DFT results

We ran r2SCAN+rVV10 with HSE06 band edges on hexagonal GaN(11-20) deposited on ZnSnF6(01-12) and found that its valence band step from ZnSnF6 to GaN is 2.53 eV and its conduction band step from ZnSnF6 to GaN is -0.594 eV.